DFT results

We ran r2SCAN meta-GGA on As₄Rh₄Sr₃ (Pmmm, no. 47) and found that its imaginary part of the dielectric constant due to interband transitions at 3 eV is 7.8 and its imaginary part of the dielectric constant due to interband transitions at 5 eV is 5.7. We ran r2SCAN meta-GGA on ZrPdAs (P-62m) and found that its imaginary part of the dielectric constant due to interband transitions at 3 eV is 15 and its imaginary part of the dielectric constant due to interband transitions at 5 eV is 8.7. We ran r2SCAN meta-GGA on Sc2Pd3Ge2 (C2/m) and found that its imaginary part of the dielectric constant due to interband transitions at 3 eV is 14 and its imaginary part of the dielectric constant due to interband transitions at 5 eV is 7.5. We ran r2SCAN meta-GGA on Ga₂InMg₃ (P4/mmm, no. 123) and found that its imaginary part of the dielectric constant due to interband transitions at 3 eV is 10 and its imaginary part of the dielectric constant due to interband transitions at 5 eV is 1.7. We ran r2SCAN meta-GGA on IrRu₄Ti₅ (P4/mmm, no. 123) and found that its imaginary part of the dielectric constant due to interband transitions at 3 eV is 28 and its imaginary part of the dielectric constant due to interband transitions at 5 eV is 14. When Ca4Mg3Zn2 (C2/m) is calculated with r2SCAN meta-GGA, the imaginary part of the dielectric constant due to interband transitions at 0.5 eV is 102, the imaginary part of the dielectric constant due to interband transitions at 0.75 eV is 64, the imaginary part of the dielectric constant due to interband transitions at 1 eV is 41, the imaginary part of the dielectric constant due to interband transitions at 1.25 eV is 24, the imaginary part of the dielectric constant due to interband transitions at 1.5 eV is 16 and the imaginary part of the dielectric constant due to interband transitions at 2 eV is 8.8. We ran r2SCAN+U+rVV10 on Cl₆CrNi (P-31m, no. 162) and found that its imaginary part of the dielectric constant due to interband transitions at 0.5 eV is 4.2, its imaginary part of the dielectric constant due to interband transitions at 0.75 eV is 2.6, its imaginary part of the dielectric constant due to interband transitions at 1 eV is 1.7, its imaginary part of the dielectric constant due to interband transitions at 1.25 eV is 0.72, its imaginary part of the dielectric constant due to interband transitions at 1.5 eV is 1.2 and its imaginary part of the dielectric constant due to interband transitions at 2 eV is 0.57. When LaMgIn4O8 (R3m) is calculated with r2SCAN meta-GGA, the imaginary part of the dielectric constant due to interband transitions at 3 eV is 0.25 and the imaginary part of the dielectric constant due to interband transitions at 5 eV is 1.1. We ran r2SCAN meta-GGA on Pd₁₂TaY₃ (P4/mmm, no. 123) and found that its imaginary part of the dielectric constant due to interband transitions at 3 eV is 25 and its imaginary part of the dielectric constant due to interband transitions at 5 eV is 9.3. When As₄Ni₆Y (P-6m2, no. 187) is calculated with r2SCAN meta-GGA, the imaginary part of the dielectric constant due to interband transitions at 3 eV is 12 and the imaginary part of the dielectric constant due to interband transitions at 5 eV is 9.7. We ran r2SCAN meta-GGA on IrLaNi₂ (R3m, no. 160) and found that its imaginary part of the dielectric constant due to interband transitions at 3 eV is 16 and its imaginary part of the dielectric constant due to interband transitions at 5 eV is 7.7. When CuMg₄Y (Pmma, no. 51) is calculated with r2SCAN meta-GGA, the imaginary part of the dielectric constant due to interband transitions at 0.5 eV is 75, the imaginary part of the dielectric constant due to interband transitions at 0.75 eV is 57, the imaginary part of the dielectric constant due to interband transitions at 1 eV is 51, the imaginary part of the dielectric constant due to interband transitions at 1.25 eV is 43, the imaginary part of the dielectric constant due to interband transitions at 1.5 eV is 35 and the imaginary part of the dielectric constant due to interband transitions at 2 eV is 18. We ran r2SCAN meta-GGA on Sc3AlN2 (P63/mmc) and found that its imaginary part of the dielectric constant due to interband transitions at 3 eV is 8.5 and its imaginary part of the dielectric constant due to interband transitions at 5 eV is 7.7. When MoRu₅Ti₆ (Immm, no. 71) is calculated with r2SCAN meta-GGA, the imaginary part of the dielectric constant due to interband transitions at 3 eV is 25 and the imaginary part of the dielectric constant due to interband transitions at 5 eV is 15. When Cu₃SeTe₃Ti (R3m, no. 160) is calculated with r2SCAN+rVV10, the imaginary part of the dielectric constant due to interband transitions at 3 eV is 7.7 and the imaginary part of the dielectric constant due to interband transitions at 5 eV is 6.6. When LaRu2Sb2 (I4/mmm) is calculated with r2SCAN meta-GGA, the imaginary part of the dielectric constant due to interband transitions at 3 eV is 12 and the imaginary part of the dielectric constant due to interband transitions at 5 eV is 9.3.